At the DFT-r2SCAN level, rhombohedral ScZr3Mo8 (R3m, no. 160) shows a bare plasma frequency ω_pl of 4.75 eV, a square root of the mean-square Fermi velocity of 5.41 ×10⁵ m/s, a ρ_0 × λ of 12.5 ×10⁻¹⁶ Ω m², a lowest plasma frequency ω_p of 4.30 eV, a highest plasma frequency ω_p in any direction of 4.96 eV and a ρ × λ (best axis) of 11.6 ×10⁻¹⁶ Ω m².
At the DFT-r2SCAN level, Hf5ZrN3 (C2/m) shows a bare plasma frequency ω_pl of 3.96 eV, a square root of the mean-square Fermi velocity of 4.84 ×10⁵ m/s, a ρ_0 × λ of 15.6 ×10⁻¹⁶ Ω m², a lowest plasma frequency ω_p of 3.06 eV, a highest plasma frequency ω_p in any direction of 5.28 eV and a ρ × λ (best axis) of 8.98 ×10⁻¹⁶ Ω m².
According to DFT-r2SCAN, monoclinic Sc2Ni2Cu (C2/c, no. 15) has a bare plasma frequency ω_pl of 3.03 eV, a square root of the mean-square Fermi velocity of 3.02 ×10⁵ m/s, a ρ_0 × λ of 17.8 ×10⁻¹⁶ Ω m², a lowest plasma frequency ω_p of 2.09 eV, a highest plasma frequency ω_p in any direction of 3.96 eV and a ρ × λ (best axis) of 11.4 ×10⁻¹⁶ Ω m².
According to DFT-r2SCAN, monoclinic Ti4Co2Al5 (P2/m, no. 10) has a bare plasma frequency ω_pl of 2.59 eV, a square root of the mean-square Fermi velocity of 3.31 ×10⁵ m/s, a ρ_0 × λ of 25.4 ×10⁻¹⁶ Ω m², a lowest plasma frequency ω_p of 1.70 eV, a highest plasma frequency ω_p in any direction of 3.49 eV and a ρ × λ (best axis) of 15.0 ×10⁻¹⁶ Ω m².
According to r2SCAN+rVV10, rhombohedral Ba2RhSn (R3m, no. 160) has a bare plasma frequency ω_pl of 2.29 eV, a square root of the mean-square Fermi velocity of 3.11 ×10⁵ m/s, a ρ_0 × λ of 33.9 ×10⁻¹⁶ Ω m², a lowest plasma frequency ω_p of 0.94 eV, a highest plasma frequency ω_p in any direction of 2.73 eV and a ρ × λ (best axis) of 25.1 ×10⁻¹⁶ Ω m².
At the r2SCAN+U+rVV10 level, tetragonal Cs2CrCl4 (I4/mmm, no. 139) shows a bare plasma frequency ω_pl of 1.30 eV, a square root of the mean-square Fermi velocity of 4.49 ×10⁵ m/s, a ρ_0 × λ of 135 ×10⁻¹⁶ Ω m², a lowest plasma frequency ω_p of 0.10 eV, a highest plasma frequency ω_p in any direction of 1.59 eV and a ρ × λ (best axis) of 90.4 ×10⁻¹⁶ Ω m².
According to DFT-r2SCAN, orthorhombic MgZr3Al (Cmcm, no. 63) has a bare plasma frequency ω_pl of 2.20 eV, a square root of the mean-square Fermi velocity of 2.38 ×10⁵ m/s, a ρ_0 × λ of 26.4 ×10⁻¹⁶ Ω m², a lowest plasma frequency ω_p of 1.54 eV, a highest plasma frequency ω_p in any direction of 2.70 eV and a ρ × λ (best axis) of 17.3 ×10⁻¹⁶ Ω m².
According to DFT-r2SCAN, tetragonal TiMnCu4Al2 (P4/mmm, no. 123) has a bare plasma frequency ω_pl of 4.37 eV, a square root of the mean-square Fermi velocity of 5.07 ×10⁵ m/s, a ρ_0 × λ of 14.8 ×10⁻¹⁶ Ω m², a lowest plasma frequency ω_p of 4.30 eV, a highest plasma frequency ω_p in any direction of 4.52 eV and a ρ × λ (best axis) of 12.9 ×10⁻¹⁶ Ω m².
At the DFT-r2SCAN level, La11Ag9Au4 (Cmmm) shows a bare plasma frequency ω_pl of 2.69 eV, a square root of the mean-square Fermi velocity of 3.09 ×10⁵ m/s, a ρ_0 × λ of 22.6 ×10⁻¹⁶ Ω m², a lowest plasma frequency ω_p of 2.28 eV, a highest plasma frequency ω_p in any direction of 3.33 eV and a ρ × λ (best axis) of 15.8 ×10⁻¹⁶ Ω m².
At the DFT-r2SCAN level, Ba6IrCu2 (Pnnm) shows a bare plasma frequency ω_pl of 1.83 eV, a square root of the mean-square Fermi velocity of 3.29 ×10⁵ m/s, a ρ_0 × λ of 52.1 ×10⁻¹⁶ Ω m², a lowest plasma frequency ω_p of 1.74 eV, a highest plasma frequency ω_p in any direction of 1.92 eV and a ρ × λ (best axis) of 49.3 ×10⁻¹⁶ Ω m².
At the DFT-r2SCAN level, monoclinic Sr5Ga2 (C2/c, no. 15) shows a bare plasma frequency ω_pl of 1.11 eV, a square root of the mean-square Fermi velocity of 1.94 ×10⁵ m/s, a ρ_0 × λ of 84.6 ×10⁻¹⁶ Ω m², a lowest plasma frequency ω_p of 1.00 eV, a highest plasma frequency ω_p in any direction of 1.19 eV and a ρ × λ (best axis) of 76.7 ×10⁻¹⁶ Ω m².
According to r2SCAN+rVV10, monoclinic Y6SnTe2Se3 (C2/m, no. 12) has a bare plasma frequency ω_pl of 3.60 eV, a square root of the mean-square Fermi velocity of 5.84 ×10⁵ m/s, a ρ_0 × λ of 22.9 ×10⁻¹⁶ Ω m², a lowest plasma frequency ω_p of 3.18 eV, a highest plasma frequency ω_p in any direction of 3.83 eV and a ρ × λ (best axis) of 20.1 ×10⁻¹⁶ Ω m².
At the DFT-r2SCAN level, orthorhombic Rh8InSb2 (Immm, no. 71) shows a bare plasma frequency ω_pl of 2.37 eV, a square root of the mean-square Fermi velocity of 2.14 ×10⁵ m/s, a ρ_0 × λ of 21.4 ×10⁻¹⁶ Ω m², a lowest plasma frequency ω_p of 2.22 eV, a highest plasma frequency ω_p in any direction of 2.63 eV and a ρ × λ (best axis) of 18.3 ×10⁻¹⁶ Ω m².
At the DFT-r2SCAN level, Zr2Ti3Ir (P63/mmc) shows a bare plasma frequency ω_pl of 2.46 eV, a square root of the mean-square Fermi velocity of 2.09 ×10⁵ m/s, a ρ_0 × λ of 19.0 ×10⁻¹⁶ Ω m², a lowest plasma frequency ω_p of 2.42 eV, a highest plasma frequency ω_p in any direction of 2.54 eV and a ρ × λ (best axis) of 18.9 ×10⁻¹⁶ Ω m².
According to DFT-r2SCAN, tetragonal Mg2ZrIn4 (I4/mmm, no. 139) has a bare plasma frequency ω_pl of 5.03 eV, a square root of the mean-square Fermi velocity of 9.53 ×10⁵ m/s, a ρ_0 × λ of 19.0 ×10⁻¹⁶ Ω m², a lowest plasma frequency ω_p of 5.00 eV, a highest plasma frequency ω_p in any direction of 5.05 eV and a ρ × λ (best axis) of 18.8 ×10⁻¹⁶ Ω m².
At the DFT-r2SCAN level, fcc RhH shows a bare plasma frequency ω_pl of 7.26 eV, a square root of the mean-square Fermi velocity of 5.82 ×10⁵ m/s, a ρ_0 × λ of 5.67 ×10⁻¹⁶ Ω m² and a transport spin polarisation of -17 %.
At the DFT-r2SCAN level, orthorhombic Sc3Pt4Sn4 (Immm, no. 71) shows a bare plasma frequency ω_pl of 2.52 eV, a square root of the mean-square Fermi velocity of 3.49 ×10⁵ m/s, a ρ_0 × λ of 30.2 ×10⁻¹⁶ Ω m², a lowest plasma frequency ω_p of 1.77 eV, a highest plasma frequency ω_p in any direction of 3.22 eV and a ρ × λ (best axis) of 21.3 ×10⁻¹⁶ Ω m².
At the DFT-r2SCAN level, tetragonal LaRh2Al2 (I4/mmm, no. 139) shows a bare plasma frequency ω_pl of 4.86 eV, a square root of the mean-square Fermi velocity of 5.77 ×10⁵ m/s, a ρ_0 × λ of 12.5 ×10⁻¹⁶ Ω m², a lowest plasma frequency ω_p of 4.09 eV, a highest plasma frequency ω_p in any direction of 5.21 eV and a ρ × λ (best axis) of 10.8 ×10⁻¹⁶ Ω m².
At the DFT-r2SCAN level, orthorhombic La2ScGe2 (Immm, no. 71) shows a bare plasma frequency ω_pl of 1.81 eV, a square root of the mean-square Fermi velocity of 2.84 ×10⁵ m/s, a ρ_0 × λ of 49.2 ×10⁻¹⁶ Ω m², a lowest plasma frequency ω_p of 1.14 eV, a highest plasma frequency ω_p in any direction of 2.58 eV and a ρ × λ (best axis) of 29.6 ×10⁻¹⁶ Ω m².
At the DFT-r2SCAN level, Sc3Au2Ga4 (C2/m) shows a bare plasma frequency ω_pl of 3.17 eV, a square root of the mean-square Fermi velocity of 4.11 ×10⁵ m/s, a ρ_0 × λ of 22.2 ×10⁻¹⁶ Ω m², a lowest plasma frequency ω_p of 2.61 eV, a highest plasma frequency ω_p in any direction of 3.90 eV and a ρ × λ (best axis) of 15.0 ×10⁻¹⁶ Ω m².
According to DFT-r2SCAN, Ta3PdCu (I4mm) has a bare plasma frequency ω_pl of 4.44 eV, a square root of the mean-square Fermi velocity of 4.71 ×10⁵ m/s, a ρ_0 × λ of 12.6 ×10⁻¹⁶ Ω m², a lowest plasma frequency ω_p of 2.61 eV, a highest plasma frequency ω_p in any direction of 5.11 eV and a ρ × λ (best axis) of 9.47 ×10⁻¹⁶ Ω m².
At the DFT-r2SCAN level, orthorhombic Ti6Sn5 shows a bare plasma frequency ω_pl of 1.26 eV, a square root of the mean-square Fermi velocity of 1.33 ×10⁵ m/s, a ρ_0 × λ of 45.6 ×10⁻¹⁶ Ω m², a lowest plasma frequency ω_p of 1.12 eV, a highest plasma frequency ω_p in any direction of 1.35 eV and a ρ × λ (best axis) of 40.9 ×10⁻¹⁶ Ω m².
At the DFT-r2SCAN level, tetragonal Mn3FeRh12 (P4/mmm, no. 123) shows a bare plasma frequency ω_pl of 4.71 eV, a square root of the mean-square Fermi velocity of 3.50 ×10⁵ m/s, a ρ_0 × λ of 8.48 ×10⁻¹⁶ Ω m², a lowest plasma frequency ω_p of 4.12 eV, a highest plasma frequency ω_p in any direction of 4.97 eV and a ρ × λ (best axis) of 7.73 ×10⁻¹⁶ Ω m².
At the DFT-r2SCAN level, tetragonal TaIr2Pd (P4/mmm, no. 123) shows a bare plasma frequency ω_pl of 4.72 eV, a square root of the mean-square Fermi velocity of 4.33 ×10⁵ m/s, a ρ_0 × λ of 10.7 ×10⁻¹⁶ Ω m², a lowest plasma frequency ω_p of 4.47 eV, a highest plasma frequency ω_p in any direction of 4.84 eV and a ρ × λ (best axis) of 10.3 ×10⁻¹⁶ Ω m².
According to r2SCAN+U, triclinic AgCr(PO4)2 (P-1, no. 2) has a bare plasma frequency ω_pl of 0.25 eV, a square root of the mean-square Fermi velocity of 1.00 ×10⁵ m/s, a ρ_0 × λ of 903 ×10⁻¹⁶ Ω m², a lowest plasma frequency ω_p of 0.19 eV, a highest plasma frequency ω_p in any direction of 0.31 eV and a ρ × λ (best axis) of 613 ×10⁻¹⁶ Ω m².
According to DFT-r2SCAN, orthorhombic TaW3Mo8 (Immm, no. 71) has a bare plasma frequency ω_pl of 7.04 eV, a square root of the mean-square Fermi velocity of 8.07 ×10⁵ m/s, a ρ_0 × λ of 8.43 ×10⁻¹⁶ Ω m², a lowest plasma frequency ω_p of 7.00 eV, a highest plasma frequency ω_p in any direction of 7.07 eV and a ρ × λ (best axis) of 7.96 ×10⁻¹⁶ Ω m².
At the DFT-r2SCAN level, Heusler YPd2Bi shows a bare plasma frequency ω_pl of 3.43 eV, a square root of the mean-square Fermi velocity of 5.90 ×10⁵ m/s and a ρ_0 × λ of 26.6 ×10⁻¹⁶ Ω m².
According to DFT-r2SCAN, monoclinic Sr5Zn (C2/m, no. 12) has a bare plasma frequency ω_pl of 2.10 eV, a square root of the mean-square Fermi velocity of 3.10 ×10⁵ m/s, a ρ_0 × λ of 39.6 ×10⁻¹⁶ Ω m², a lowest plasma frequency ω_p of 1.80 eV, a highest plasma frequency ω_p in any direction of 2.24 eV and a ρ × λ (best axis) of 34.8 ×10⁻¹⁶ Ω m².
According to DFT-r2SCAN, TaNb2Zn (P4/mmm) has a bare plasma frequency ω_pl of 4.80 eV, a square root of the mean-square Fermi velocity of 4.18 ×10⁵ m/s, a ρ_0 × λ of 9.78 ×10⁻¹⁶ Ω m², a lowest plasma frequency ω_p of 4.39 eV, a highest plasma frequency ω_p in any direction of 5.00 eV and a ρ × λ (best axis) of 8.91 ×10⁻¹⁶ Ω m².
According to DFT-r2SCAN, tetragonal Y2MgIn2 (P4/mbm, no. 127) has a bare plasma frequency ω_pl of 3.57 eV, a square root of the mean-square Fermi velocity of 4.52 ×10⁵ m/s, a ρ_0 × λ of 18.5 ×10⁻¹⁶ Ω m², a lowest plasma frequency ω_p of 3.52 eV, a highest plasma frequency ω_p in any direction of 3.69 eV and a ρ × λ (best axis) of 15.8 ×10⁻¹⁶ Ω m².
At the DFT-r2SCAN level, monoclinic Ba4Ir3Ag (Pm, no. 6) shows a bare plasma frequency ω_pl of 1.59 eV, a square root of the mean-square Fermi velocity of 3.99 ×10⁵ m/s, a ρ_0 × λ of 82.9 ×10⁻¹⁶ Ω m², a lowest plasma frequency ω_p of 0.90 eV, a highest plasma frequency ω_p in any direction of 2.38 eV and a ρ × λ (best axis) of 40.6 ×10⁻¹⁶ Ω m².
According to r2SCAN+rVV10, triclinic Sb3SeS3 (P-1, no. 2) has a bare plasma frequency ω_pl of 2.52 eV, a square root of the mean-square Fermi velocity of 6.51 ×10⁵ m/s, a ρ_0 × λ of 54.0 ×10⁻¹⁶ Ω m², a lowest plasma frequency ω_p of 0.77 eV, a highest plasma frequency ω_p in any direction of 4.15 eV and a ρ × λ (best axis) of 21.5 ×10⁻¹⁶ Ω m².